β-manganese(IV) oxide in P42/mnm, No. 136, +1.5% (001) biaxial strain | HSE06 | strain along the (001) plane normal -0.873 %
LaYO2Te in I4mm, No. 107, -1.6% (001) biaxial strain | HSE06 | strain along the (001) plane normal 1.058 %
BaYF5 in P4/mmm, No. 123, -2.25% (001) biaxial strain | r2SCAN | strain along the (001) plane normal 1.978 %
HgTa2O6 in P42/mnm, No. 136, -3% (001) biaxial strain | HSE06 | strain along the (001) plane normal 3.150 %
MgCd4Te5 in I-4m2, No. 119, -2% (001) biaxial strain | HSE06 | strain along the (001) plane normal 2.563 %